{"compound": "Ba2B2O5", "space_group": "P21/c", "method": "r2SCAN", "elastic constant (C11) [GPa]": 93.1, "elastic constant (C12) [GPa]": 61.8, "elastic constant (C13) [GPa]": 58.5, "elastic constant (C22) [GPa]": 130, "elastic constant (C23) [GPa]": 41.1, "elastic constant (C33) [GPa]": 87.9}
{"compound": "K3Ti2Br9", "space_group": "P21", "method": "r²SCAN+U+rVV10", "remark": "elastically unstable", "elastic constant (C44) [GPa]": 0.4, "elastic constant (C55) [GPa]": 5.3, "elastic constant (C66) [GPa]": -1.6, "elastic constant (C15) [GPa]": 0.1, "elastic constant (C25) [GPa]": -0.6, "elastic constant (C35) [GPa]": 0.3}
{"compound": "C6H4AgN5", "space_group": "P-1", "method": "r²SCAN+rVV10", "elastic constant (C24) [GPa]": -12.6, "elastic constant (C25) [GPa]": -0.1, "elastic constant (C26) [GPa]": 0.5, "elastic constant (C34) [GPa]": -22.7, "elastic constant (C35) [GPa]": -5.0, "elastic constant (C36) [GPa]": 4.4}
{"compound": "CaMg5Ga2", "space_group": "Immm", "method": "r2SCAN", "elastic constant (C44) [GPa]": 7.0, "elastic constant (C55) [GPa]": 36.2, "elastic constant (C66) [GPa]": 39.7}
{"compound": "C11H15N3O3", "space_group": "P21", "method": "r²SCAN+rVV10", "elastic constant (C44) [GPa]": 8.2, "elastic constant (C55) [GPa]": 8.7, "elastic constant (C66) [GPa]": 5.5, "elastic constant (C15) [GPa]": 1.9, "elastic constant (C25) [GPa]": -1.9, "elastic constant (C35) [GPa]": 0.6}
{"compound": "PdGeSeS2", "space_group": "C2/m", "method": "r²SCAN+rVV10", "elastic constant (C46) [GPa]": 1.8}
{"compound": "La5Al4Br4", "space_group": "I4/mcm", "method": "r²SCAN+rVV10", "elastic constant (C11) [GPa]": 122, "elastic constant (C12) [GPa]": 31.2, "elastic constant (C13) [GPa]": 25.1, "elastic constant (C33) [GPa]": 83.6, "elastic constant (C44) [GPa]": 26.6, "elastic constant (C66) [GPa]": 35.8}
{"compound": "ThFe2Al10", "space_group": "Cmcm", "method": "r2SCAN", "elastic constant (C11) [GPa]": 231, "elastic constant (C12) [GPa]": 39.3, "elastic constant (C13) [GPa]": 44.5, "elastic constant (C22) [GPa]": 227, "elastic constant (C23) [GPa]": 40.4, "elastic constant (C33) [GPa]": 207}
{"compound": "ThSe2Br2", "space_group": "C2/m", "method": "r²SCAN+rVV10", "elastic constant (C46) [GPa]": -0.5}
{"compound": "SrCa3Si2", "space_group": "Pmc21", "method": "r2SCAN", "elastic constant (C44) [GPa]": 22.6, "elastic constant (C55) [GPa]": 32.4, "elastic constant (C66) [GPa]": 23.4}
{"compound": "NbSe2", "space_group": "P-6m2", "method": "r²SCAN+rVV10", "remark": "elastically unstable", "elastic constant (C11) [GPa]": 139, "elastic constant (C12) [GPa]": 45.3, "elastic constant (C13) [GPa]": 4.0, "elastic constant (C33) [GPa]": 34.5, "elastic constant (C44) [GPa]": -7.3}
{"compound": "PtTe2F", "space_group": "C2/m", "method": "r²SCAN+rVV10", "elastic constant (C46) [GPa]": -7.1}
{"compound": "Cs5AgO2Se", "space_group": "P4/mmm", "method": "r²SCAN+rVV10", "elastic constant (C11) [GPa]": 39.6, "elastic constant (C12) [GPa]": 9.2, "elastic constant (C13) [GPa]": 16.0, "elastic constant (C33) [GPa]": 46.5, "elastic constant (C44) [GPa]": 5.9, "elastic constant (C66) [GPa]": 5.9}
{"compound": "HgZn(AsO4)(OH)", "space_group": "Pnma", "method": "r2SCAN", "elastic constant (C44) [GPa]": 37.2, "elastic constant (C55) [GPa]": 27.3, "elastic constant (C66) [GPa]": 32.3}
{"compound": "Y5CSe4", "space_group": "I4/m", "method": "r2SCAN", "elastic constant (C16) [GPa]": 14.4}
{"compound": "La4CoCu", "space_group": "P21/m", "method": "r2SCAN", "elastic constant (C44) [GPa]": 13.8, "elastic constant (C55) [GPa]": 11.8, "elastic constant (C66) [GPa]": 11.3, "elastic constant (C15) [GPa]": -5.4, "elastic constant (C25) [GPa]": 0.2, "elastic constant (C35) [GPa]": -3.7}